First-principles data

| crystal | theory | E$_v$(film) - E$_v$(substrate) [eV] | E$_c$(film) - E$_c$(substrate) [eV] |
|---|---|---|---|
| I-42m Cu2ZnGeS4(001) on 4H SiC(11-20) | r²SCAN+rVV10 with HSE06 band edges | 0.21 | -1.27 |